Calculated properties

At the SevenNet-0 (machine-learned potential) level, La4Au3Li (Pmm2) shows a unit cell volume of 227.0 Å³, a number of atoms in the cell of 8 and a volume per atom of 28.38 Å³.